YScZn₂ in P4/mmm, No. 123 by DFT-r2SCAN => interband ε2 (0.5 eV) 14, interband ε2 (0.75 eV) 9.2, interband ε2 (1 eV) 12, interband ε2 (1.25 eV) 20, interband ε2 (1.5 eV) 20, interband ε2 (2 eV) 18
Te₂SO₇ in Pmn2₁, No. 31, V_S⁰ center, S-rich regime by r2SCAN+rVV10 => unrelaxed formation energy 14.63 eV, change of net moment 2 μB
MgPd₄Ag₄ in I4/mmm, No. 139 by DFT-r2SCAN => states at the Fermi level per eV per atom of its element (Pd 4d) 0.27, states at the Fermi level per eV per atom of its element (Ag 4d) 0.048
CaIrZnAl in Cmc2₁, No. 36 by DFT-r2SCAN => quadrupole coupling size (Zn) 17.2 MHz, highest NQR line (Zn) 4.90 MHz, field gradient Vzz (Al) 3.19 ×10²¹ V/m², field gradient's asymmetry (Al) 0.26, quadrupole coupling size (Al) 11.3 MHz, highest NQR line (Al) 3.35 MHz
BaSnS2 in Pnma by r2SCAN+rVV10 shifted to the HSE06 gap => refractive index at long wavelengths 2.53, electronic permittivity 6.38, refractive index at 589 nm 2.92, birefringence at long wavelengths 0.060, birefringence at 589 nm 0.105, onset of direct absorption at 1 per μm 2.04 eV
NiUO4 in Imma, at 300 K by r2SCAN+U => frequency below which heat is carried (50%) 67 cm-1, frequency below which heat is carried (90%) 251 cm-1
LaIrZnAl in R3m by DFT-r2SCAN => calculated band gap with spin-orbit coupling 0.00 eV
Nd₇Mn₉O₂₈ in Pm, No. 6 by DFT-r2SCAN => shear modulus 101 GPa, Young's modulus 257 GPa
Co8Ga in I4/mmm by r2SCAN + spin-orbit coupling => spin magnetisation 1.62 T
DyB₂C₂ in P4/mbm, No. 127 by DFT-r2SCAN => wavelength (dip in reflectance) 440 nm, reflectance (dip in reflectance) 20 %
MnC₁₀O₂N₈H₈ in P1̄, No. 2 by DFT-HSE06 => calculated least direct gap 2.59 eV
CsTlPb₂Br₆ in R3, No. 146 by DFT-r2SCAN => r2SCAN gap without the coupling 2.64 eV
Sc₃Mg₅ in Im3̄m, No. 229 by DFT-r2SCAN => mean Bader charge (Sc) 0.82 e, mean Bader charge (Mg) -0.49 e
orthorhombic perovskite barium titanate (100) on cubic copper(I) bromide (100), fit 2 by r2SCAN+rVV10 => work of separation 0.792 J/m², shortest distance across 1.88 Å, interface dipole -0.127 eV
Rb₄LiNp₃O₁₂ in Im3̄m, No. 229 by r2SCAN shifted to the HSE06 gap => onset of direct absorption at 10 per μm 4.43 eV, direct absorption at 589 nm 0.00 per μm, efficiency of an ideal solar cell 0.5 μm thick by direct absorption 0.2 %
Co₄InSe₈ in F4̄3m, No. 216, Sn_In center, on 1 of 4 sublattice sites by DFT-r2SCAN => lattice constant a 10.24 Å, mean distance from the doped site to its 4 nearest neighbours 2.537 Å, change in volume per atom 0.365 %
InSiO₃ in P3̄1m, No. 162, bands: hse06, direction: fastest, kelvin: 300, field: 100, length: 50, height: 1.7 by ensemble Monte Carlo (on r2SCAN's valleys corrected by HSE06, with an input set by hand) (remark: with an input chosen by hand) => maximum drift velocity of electrons 2.52 10⁷ cm/s, field at which electrons reach 90% of their maximum velocity 370 kV/cm, field at the electrons' peak velocity 580 kV/cm, fall of the electrons' velocity between the field of its maximum and twice that field 27 %, drift velocity of electrons at 100 kV/cm 1.29 10⁷ cm/s, mean energy of electrons at 100 kV/cm 0.061 eV
SrCaTc₂O₈ in I4̄, No. 82 by DFT-HSE06 => calculated least direct gap 1.89 eV
KLaSiSe₄ in P2₁, No. 4, at T = 300 K by r2SCAN+rVV10 => lattice thermal conductivity (a) 0.73 W/(m K), lattice thermal conductivity (b) 0.75 W/(m K), lattice thermal conductivity (c) 0.45 W/(m K)
La2MgSn9 in P4/mmm by DFT-r2SCAN => quadrupole coupling size (Mg) 0.514 MHz, highest NQR line (Mg) 0.154 MHz
wurtzite boron phosphide in P6₃mc, No. 186, shear strain of +2.25% between the [11̄00] and [112̄0] directions by mBEEF => calculated band gap 1.18 eV [expt.: unstrained BP (zinc blende, F-43m): band gap 1.97 eV (single crystal, 298 K, indirect, electroluminescence)]
Ba₂MgBi₂ in Cmc2₁, No. 36, V_Bi center, 4a site (0, 0.44, 0.79), most favorable growth conditions for the defect by r2SCAN+rVV10 with HSE06 band edges => formation energy with Fermi level at valence band top (charge +2) 0.33 eV, formation energy with Fermi level at valence band top (charge +1) 0.74 eV, formation energy with Fermi level at valence band top (charge 0) 1.65 eV, formation energy with Fermi level at valence band top (charge -1) 2.93 eV
Sr₂HgGe in Fm3̄m, No. 225, temperature: 300 by Boltzmann equation in the hybrid HSE06 => mean lattice thermal conductivity at 300 K by the Boltzmann equation in HSE06 0.88 W/(m K), lattice thermal conductivity in its worst direction at 300 K by the Boltzmann equation in HSE06 0.88 W/(m K), ratio of the best direction's lattice thermal conductivity to the worst's at 300 K by the Boltzmann equation in HSE06 1.00, mean width of the phonons, as a share of their frequency, at 300 K by the Boltzmann equation in HSE06 5.78 %, share of the lattice thermal conductivity that is tunnelling between modes at 300 K by the Boltzmann equation in HSE06 13.89 %
CuAsF₅ in C2/c, No. 15 by HSEsol (remark: not the ground state) => largest spin moment on one atom 0.830 μB
Mg₂SeS in P4̄m2, No. 115, temperature: 300, mass of: Mg, mass: 65.4 by Boltzmann equation in r2SCAN, with Mg's mass set to 65.4 => mean lattice thermal conductivity at 300 K by the Boltzmann equation in r2SCAN, with one element's mass changed 15.50 W/(m K), lattice thermal conductivity in its best direction at 300 K by the Boltzmann equation in r2SCAN, with one element's mass changed 16.40 W/(m K), lattice thermal conductivity in its worst direction at 300 K by the Boltzmann equation in r2SCAN, with one element's mass changed 13.71 W/(m K), ratio of the best direction's lattice thermal conductivity to the worst's at 300 K by the Boltzmann equation in r2SCAN, with one element's mass changed 1.20, mean lattice thermal conductivity with one isotope of each element at 300 K by the Boltzmann equation in r2SCAN, with one element's mass changed 16.46 W/(m K), mean width of the phonons, as a share of their frequency, at 300 K by the Boltzmann equation in r2SCAN, with one element's mass changed 1.02 %
TiRhAl₂ in I4/mmm, No. 139, under 4.5 GPa by DFT-r2SCAN => volume 14.2 Å³ per atom
C₂₈H₂₀Cl₈N₄O₁₀ in P1̄, No. 2 by r2SCAN+rVV10 => energy above hull 459 meV/atom, cohesive energy 4.73 eV/atom, density 1.75 g/cm³
Ca₂Pd₅Bi in I4mm, No. 107 by DFT-r2SCAN => quadrupole coupling size (Bi) 301 MHz, highest NQR line (Bi) 50.2 MHz
MnPd₅ in P6̄2m, No. 189 by DFT-r2SCAN => site moments (Mn) 4.23 μB
Ca3SnS4 in P4/mmm, (001) surface, ending in SnS over CaS, from the bulk band edges by DFT-HSE06 => surface ionization energy 4.34 eV
Li₅Cd₄Al₂VS₁₂ in Pm, No. 6 by DFT-HSE06 => calculated band gap 1.99 eV
ZnHgS2 in P21/m by DFT-HSE06 => calculated smallest direct gap 1.738 eV